{"formula": "SnV2Br6", "sg": "C2/m", "xc": "r²SCAN+U+rVV10", "field gradient Vzz (Sn) [×10²¹ V/m²]": 3.65, "field gradient's asymmetry (Sn)": 0.85, "field gradient Vzz (V) [×10²¹ V/m²]": 0.50, "field gradient's asymmetry (V)": 0.85, "quadrupole coupling size (V) [MHz]": 0.626, "highest NQR line (V) [MHz]": 0.124}
{"formula": "TlTeS", "sg": "P1", "case": "+1.5% isotropic strain within the (001) plane", "xc": "DD-r²SCANH", "calculated band gap [eV]": 1.65}